Calculated properties

r2SCAN+U gives cubic Mn2O4W in Fd-3m, No. 227 a cell volume V (56 atoms) of 686.0 Å³ and a volume per atom of 12.25 Å³.
PBE predicts that hexagonal Ge6HoMn6 in P6/mmm, No. 191 has a cell volume V (Z = 1) of 188.9 Å³.
PBEsol gives cubic F6HfTi in Fm-3m, No. 225 a cell volume V of 539.5 Å³, a number of formula units Z of 4 and a volume per atom of 16.86 Å³.
MACE-MPA-0 (machine-learned potential) predicts that triclinic CuO6Sc3 in P-1, No. 2 has a cell volume V of 112.1 Å³, a number of formula units Z of 1 and a volume per atom of 11.21 Å³.
r2SCAN predicts that tetragonal GeMg2Sb4Sn in I-4, No. 82 has a cell volume V (16 atoms) of 529.4 Å³.
r2SCAN+rVV10 predicts that orthorhombic Rb2Se5Th2 in Cmce, No. 64 has a cell volume V (Z = 4) of 1102 Å³ and a volume per atom of 30.62 Å³.
r2SCAN gives tetragonal Al2NiTm5 in I4/mcm, No. 140 a cell volume V (32 atoms) of 757.8 Å³.
r2SCAN gives SrAl2Y in Fm-3m a cell volume V of 425.2 Å³ and a number of formula units Z of 4.